Simulation summary

Formula & Symmetry & System & Theory & Remark & Result \\
\hline
Zn$_4$Sc$_3$Ge$_4$ & C2/m, monoclinic & - & DFT (r2SCAN) & - & colour CIELAB (L*) 78; colour CIELAB (a*) -1; colour CIELAB (b*) -1; colour CIELAB (C*) 2 \\
Ti$_2$PtBa$_4$O$_{10}$ & Cmce, orthorhombic & F$_{O}$ defect, 8f lattice site located at 0, 0.23, 0.35 & r2SCAN with HSE06 band edges & - & transition level above valence band (+1/-1) 2.53 eV; transition level below conduction band (+1/-1) 1.18 eV \\
Tl2Ag2NpSe4 & C2/m & - & r2SCAN+rVV10 & - & volume 26.2 Å³/atom \\
Ca$_3$SiO$_4$Cl$_2$ & P2$_1$/c, monoclinic & - & DFT (r2SCAN) & - & calculated least direct gap 5.12 eV \\
IrRuCo$_2$ & I-4m2, tetragonal & - & DFT (r2SCAN) & - & interband ε2 (3 eV) 21; interband ε2 (5 eV) 6.9 \\
InNbTiC & P-6m2, hexagonal & - & DFT (r2SCAN) & - & quadrupole coupling size (Nb) 33.7 MHz; highest NQR line (Nb) 5.61 MHz; field gradient Vzz (C) 0.11 ×10²¹ V/m²; field gradient's asymmetry (C) 0.00 \\
thallium hexachlorostannate (Tl$_2$SnCl$_6$) & Fm-3m, cubic & - & DFT (r2SCAN) & - & density 4.88 g/cm³; energy above competing phases -63 meV/atom; cohesive energy 2.94 eV/atom \\
ordered Mg$_{0.25}$Cd$_{0.75}$Te & Amm2, orthorhombic & p-type transport & HSE06 + spin-orbit coupling & - & highest power factor over relaxation time (300 K) 6.3 ×10¹⁰ W/(m K² s); highest power factor over relaxation time (600 K) 18 ×10¹⁰ W/(m K² s); highest power factor over relaxation time (900 K) 31 ×10¹⁰ W/(m K² s) \\
face-centered cubic Al(111) with a CuAu-type NbIr(101) overlayer, lattice match 4 & - & - & r2SCAN+rVV10 & - & work of separation 3.66 J/m²; shortest distance across 2.41 Å; contact potential 0.260 eV \\
copper(II) niobate (CuNb$_2$O$_6$) & P-1, triclinic & T = 600 K & DFT (r2SCAN) & - & frequency below which heat is carried (50%) 80 cm-1; frequency below which heat is carried (90%) 347 cm-1 \\
CaGaO$_4$B & Ccc2, orthorhombic & - & DFT (r2SCAN) & - & highest mode slope 6.8 cm-1/GPa; highest mode Gruneisen parameter 0.44; least Gruneisen parameter of modes from 50 cm-1 -4.3; bulk modulus 88 GPa \\
Pt$_9$TaHf$_2$ & P4/mmm, tetragonal & - & DFT (r2SCAN) & - & absorption of a small sphere in water (400 to 700 nm) 6.8 μm²/μm³; absorption of a small sphere in water (700 to 1350 nm) 1.8 μm²/μm³ \\
Al$_8$Ga$_3$ & C2/m, monoclinic & - & DFT (r2SCAN) & - & mean Bader charge (Ga) -0.69 e; mean Bader charge (Al) 0.26 e \\
Al$_2$ZnAgY$_4$ & R-3m, rhombohedral & - & DFT (r2SCAN) & - & field gradient Vzz (Ag) 0.37 ×10²¹ V/m²; field gradient's asymmetry (Ag) 0.00; field gradient Vzz (Zn) -0.24 ×10²¹ V/m²; field gradient's asymmetry (Zn) 0.00; quadrupole coupling size (Zn) 0.714 MHz; highest NQR line (Zn) 0.214 MHz \\
Os$_6$Ba$_4$O$_{18}$Cl & I23, cubic & - & DFT (r2SCAN) & - & mean Bader charge (Ba) 1.66 e; mean Bader charge (Os) 2.19 e; mean Bader charge (O) -1.06 e; mean Bader charge (Cl) -0.77 e \\
IrSrNaH$_6$ & F-43m, cubic & - & r2SCAN shifted to the HSE06 gap + spin-orbit coupling & - & onset of direct absorption at 10 per μm 5.68 eV; direct absorption at 589 nm 0.00 per μm; efficiency of an ideal solar cell 0.5 μm thick by direct absorption 0.0 % \\
wurtz-stannite GaCd$_2$AgSe$_4$ & Pmn2$_1$, orthorhombic & - & r2SCAN + spin-orbit coupling & The undoped crystal's own electrons and holes change the coefficient by 10 μV/K or more up to 10¹⁸ per cm³ at 900 K, and the second set's often at heavier doping and lower temperature too. Those values hang on the gap, and on giving electrons and holes the same relaxation time. r2SCAN usually makes a gap too narrow. HSE06 gives these bands a gap of 1.46 eV & undoped Seebeck coefficient with scattering by density of states (600 K) -799 μV/K; undoped Seebeck coefficient with scattering by density of states (900 K) -522 μV/K \\
Cu$_2$ScLaO$_4$ & P-3m1, trigonal & - & HSE06+BSE & doubtful & binding energy of the lowest direct exciton 0.527 eV; energy of the lowest bright exciton 3.050 eV; refractive index at 589 nm with excitons 2.453 \\
ordered BeTe$_{0.5}$Se$_{0.5}$ & I-42d, tetragonal & - & DFT (r2SCAN) & - & refractive indices for light polarised (across c) 2.513; refractive indices for light polarised (along c) 2.517 \\
CrAg$_2$F$_6$ & P-1, triclinic & - & r2SCAN+U & - & mean phonon frequency (Ag) 90 cm-1; mean phonon frequency (Cr) 359 cm-1; mean phonon frequency (F) 266 cm-1 \\
Sn$_3$In$_2$Ca$_3$ & Cmcm, orthorhombic & - & DFT (r2SCAN) & - & states at the Fermi level per eV per atom of its element (Ca 3d) 0.45; states at the Fermi level per eV per atom of its element (In 5s) 0.13; states at the Fermi level per eV per atom of its element (In 5p) 0.34; states at the Fermi level per eV per atom of its element (Sn 5s) 0.068; states at the Fermi level per eV per atom of its element (Sn 5p) 0.42 \\
Li3LaAs2 & P-3m1 & at 600 K & DFT (r2SCAN) & - & lattice thermal conductivity within one 100 nm grain (a) 1.5 W/(m K); lattice thermal conductivity within one 100 nm grain (b) 1.5 W/(m K); lattice thermal conductivity within one 100 nm grain (c) 1.2 W/(m K) \\
Ag$_4$Cs$_7$ & C2/m, monoclinic & spin-orbit: if heavy & r2SCAN with the coupling to phonons & relaxed again to a volume 9% larger than its try's & Sommerfeld coefficient γ in r2SCAN, with any correction for spin-orbit coupling 21.50 mJ/(mol K²) \\
LaSbS$_2$Br$_2$ & P2$_1$/c, monoclinic & after r2SCAN+rVV10 structural relaxation & PBE0 & - & calculated band gap 3.68 eV \\
CrInSbF$_6$ & P1, triclinic & 121Sb Mössbauer spectroscopy & r2SCAN+rVV10 & - & isomer shift against InSb (Sb) -7.14 mm/s; quadrupole coupling (Sb) 13.83 mm/s; field gradient Vzz (Sb) -31.5 ×10²¹ V/m²; field gradient's asymmetry (Sb) 0.28 \\
Ni$_5$Pd$_7$ & - & thin (100)-oriented layer, around 11 Å in thickness & DFT (LDA) & - & calculated band gap 0.00 eV \\
Au3Cu & Pm-3m & +2% biaxial strain in the (110) plane, other dimensions held & hybrid DFT (HSE06) & - & lowest optical phonon at the zone centre (negative if imaginary) 73.39 cm⁻¹ \\
Pt$_8$FeMn$_2$ & C2/m, monoclinic & - & DFT (r2SCAN) & - & states at the Fermi level per eV per atom of its element (Mn 3d) 0.27; states at the Fermi level per eV per atom of its element (Fe 3d) 0.95; states at the Fermi level per eV per atom of its element (Pt 5d) 0.75 \\
C$_{26}$H$_{24}$CoN$_{10}$O$_4$S$_4$ & P-1, triclinic & - & r2SCAN+rVV10 & - & field gradient Vzz (Co) -13.5 ×10²¹ V/m²; field gradient's asymmetry (Co) 0.76; quadrupole coupling size (Co) 137 MHz; highest NQR line (Co) 27.5 MHz \\
Ru$_2$MnCsO$_8$ & P-1, triclinic & - & DFT (r2SCAN) & - & nearest neighbours (Ru–O) 1.73 Å; nearest neighbours (Mn–O) 1.89 Å; nearest neighbours (Cs–O) 3.10 Å \\
BaCs$_2$P$_2$O$_6$ & R-3m, rhombohedral & - & hybrid DFT (HSE06) & - & calculated least direct gap 6.45 eV; calculated band gap with spin-orbit coupling 6.04 eV \\
PuPa$_2$Li$_3$Se$_6$ & C2/m, monoclinic & - & DFT (r2SCAN) & - & electrons per atom (filled shells, Se 4p) 4.6; band centre from the valence band top (filled shells, Se 4p) -3.68 eV \\